Calculations on trigonal rubidium potassium silver hydride Rb3KAg2H6 in P-3m1 with HSE06 yield a calculated band gap of 3.21 eV. Calculations on C14 PrMn2 with r2SCAN yield a states at the Fermi level per eV per atom of its element (Pr 5d) of 0.75 and a states at the Fermi level per eV per atom of its element (Mn 3d) of 0.34. Calculations on tetragonal potassium vanadium oxide K2V3O8 in P4bm with r2SCAN+U and HSE06 yield a static permittivity of 8.8. With r2SCAN+rVV10, we obtain for rhombohedral TiSb3S8 in R-3m a nearest neighbours (Ti–S) of 2.45 Å and a nearest neighbours (Sb–S) of 2.60 Å. With r2SCAN, we obtain for tetragonal strontium beryllium nitride SrBe2N2 in I4/mcm a rms displacement along one axis at 0 K (Sr) of 0.039 Å, a rms displacement along one axis at 0 K (Be) of 0.058 Å and a rms displacement along one axis at 0 K (N) of 0.058 Å. With r2SCAN, we obtain for hexagonal sodium barium ruthenium oxide NaBa4Ru3O12 in P63mc (temp. 300 K) a lattice thermal conductivity within one 100 nm grain (a) of 1.7 W/(m K), a lattice thermal conductivity within one 100 nm grain (b) of 1.7 W/(m K) and a lattice thermal conductivity within one 100 nm grain (c) of 1.1 W/(m K). With r2SCAN, we obtain for rhombohedral strontium indium tin oxide SrIn2SnO6 in R-3 a static permittivity of 9.1. With Meep, on r2SCAN+rVV10, we obtain for orthorhombic calcium bismuth oxide Ca7Bi3O2 in Cmmm a wire-grid extinction ratio at 365 nm of 25.9 dB and a wire-grid transmittance at 365 nm of 66 %. With r2SCAN, we obtain for an orthorhombic intermetallic SrMg4Pd(100) slab in Pmma (half a plane of Mg termination above Mg and SrMgPd) a surface energy of 0.81 J/m2. With PBEsol, we obtain for tetragonal calcium barium telluride Ca4BaTe5 in I4/mmm (remark: without LO-TO splitting) a top optical phonon of 195 cm-1. Calculations on rhombohedral cesium sodium lead bromide Cs3Na3PbBr8 in R-3m with r2SCAN+rVV10 yield a band centre from the valence band top (filled shells, Br 4p) of -1.30 eV. Calculations on amorphous Al17.2La12.2Hf8.8O61.8 with r2SCAN+rVV10 (remark: a learned potential made the glass) yield a density of 5.765 g/cm³, a Young's modulus of 109.720 GPa, a mean coordination of the cations of 5.641, a mean bond length of 2.162 Å and a formation energy of -3.534 eV/atom. Calculations on orthorhombic cerium yttrium sulfide CeY2S5 in Cmcm with r2SCAN+rVV10 yield a hole mass (along c) of 0.48 m_e, a hole mass (along b) of 2.2 m_e and a hole mass (along a) of 8.3 m_e. With r2SCAN+SOC, we obtain for trigonal HgZn7S4Se4 in P3m1 a calculated band gap of 0.67 eV. Calculations on monoclinic LaSbO4 in P21/c with r2SCAN yield a shear modulus of 45.1 GPa, a Young's modulus of 114 GPa, a Poisson ratio of 0.27, a density of 6.06 g/cm³, a hydrostatic bulk modulus of 67.1 GPa and a universal anisotropy index of 1.4. Calculations on Y12MgNi6 in Im-3 with r2SCAN yield an energy of formation of -0.25 eV/atom.